## Co4Zn3Ga7 (11-20) surface [No. 194]
r²SCAN+rVV10 results
workfunction: 4.2 eV

## Y2ZrN3 [C2/m], (131) surface
r²SCAN results
workfunction: 1.7 eV

## LaRh2Ge2 (101) surface [No. 139], terminated by a half layer of La over Rh
r²SCAN results
workfunction: 3.1 eV

## La2Rh3Bi2 (001) surface [No. 59]
r²SCAN+rVV10 results
workfunction: 3.8 eV

## MoPd3 [Pmmn], (021) surface
r²SCAN results
workfunction: 4.9 eV

## NbMoSe3Te [Pmn21], sheet, 3 layers
vdW-DF-cx results
remark: doubtful
workfunction: 5.5 eV

## Fe6Ga [R-3m], (10-11) surface, 10.2 Å film
HSE results
workfunction: 3.7 eV

## Sr2Cu6P5 (107) surface [No. 139]
r²SCAN results
workfunction: 3.8 eV

## WMo2Si6 [Fmmm], (001) surface, 13.6 Å film
r²SCAN+SOC results
workfunction: 4.1 eV

## Cs [Fm-3m], (100) surface, ending in half a plane of Cs over Cs
r²SCAN results
workfunction: 1.9 eV
experiment: Cs (Im-3m): work function 2.14 eV (thermionic)

## MgIr2In (110) surface [No. 225], 11.1 Å slab
optB88-vdW results
workfunction: 4.5 eV

## BaMgPtGe2 (100) surface [No. 119], 6.6 Å slab
r²SCAN results
workfunction: 3.4 eV

## CoPtCu4 (10-10) surface [No. 164], 6.7 Å slab
HSE results
workfunction: 4.6 eV

## HfPdGa [P-62c], (0001) surface, ending in half a plane of Pd over Hf3Pd
r²SCAN results
workfunction: 3.9 eV

## pyrochlore gadolinium ruthenate (110) surface
r²SCAN results
workfunction: 4.2 eV

## CuMgAsO4 (101) surface [No. 63]
r²SCAN results
workfunction: 5.0 eV